LiTlSn2Br6 (No. 146) by r2SCAN+rVV10 -> electron DOS mass mde 0.77 m₀, effective density of states in the conduction band at 300 K 1.7e+19 cm⁻³, energy distance from the lowest conduction band to the next 0.03 eV, hole effective mass 0.44 m₀, hole density-of-states effective mass 0.42 m₀, effective density of states in the valence band at 300 K 6.8e+18 cm⁻³
glassy Ge-Te-Se-As (29 at.% Te, 20 at.% Se and 14 at.% As, balance Ge) by r2SCAN+rVV10 (remark: a learned potential made the glass) -> mass density (ρ) 5.071 g/cm3, elastic modulus 26.341 GPa, mean coordination 2.863, mean nearest-neighbour bond distance 2.551 Å, per-atom formation energy -0.011 eV atom⁻¹
Mg3Au2Zn2 (Cmmm) by r2SCAN -> shear modulus G 33.3 GPa, Young's modulus E 87.9 GPa, lateral contraction ratio ν 0.32, calculated density 8.28 g/cm3, bulk modulus of elasticity 79.3 GPa, universal elastic anisotropy index 0.71
YTaCo4B4 (P4/mmm) by r2SCAN -> resistivity–mean free path product along the worst axis 13.0 ×10⁻¹⁶ Ω m²
GaAl3O6 (No. 148), conduction-band electrons by HSE06+SOC -> (PF/τ)_max (300 K) 2.6 ×10¹⁰ W/(m K² s), (PF/τ)_max (600 K) 7.0 ×10¹⁰ W/(m K² s), (PF/τ)_max (900 K) 13 ×10¹⁰ W/(m K² s)
ZnAu2Sn (Fm-3m) by vdW-DF-cx -> atomic volume 18.6 A^3/atom
HfZrRuPtSb2 (No. 25), (0 1 0) slab by r2SCAN (remark: may be polar) -> specific surface energy 1.72 J/m^2
Ca2Pd6As2P3 (No. 139) by r2SCAN -> density of states at the Fermi level 0.40 per eV per atom
LaAuO3 (No. 57), conduction-band electrons by r2SCAN+SOC -> (PF/τ)_max (300 K) 9.7 ×10¹⁰ W/(m K² s), (PF/τ)_max (600 K) 18 ×10¹⁰ W/(m K² s), (PF/τ)_max (900 K) 26 ×10¹⁰ W/(m K² s)
Bi3CmO6 (R3) by r2SCAN -> hull distance 50 meV atom⁻¹, cohesive energy of the solid 4.55 eV atom⁻¹, calculated density 9.93 g/cm3, net magnetic moment 7 μB per formula unit, formation enthalpy with spin-orbit coupling -1.646 eV atom⁻¹
Rh5Ni (P4/mmm), -1% uniaxial strain along [001] by r2SCAN -> lowest zone-center optical phonon frequency (negative if imaginary) 101.0 cm^-1
Nb2FePtSn2 (No. 122) by r2SCAN -> Pugh's ratio B/G 2.36, compressional wave velocity 5.21 km/s, vt 2.71 km/s, vm 3.03 km/s, θD 339 K, amorphous limit of the lattice thermal conductivity 0.83 W m⁻¹ K⁻¹